First-principles data

- tetragonal Mg₄Sb₂Se [P4/mmm]: LDA volume of the unit cell (Z = 1) 179.1 Å³, volume per atom 25.59 Å³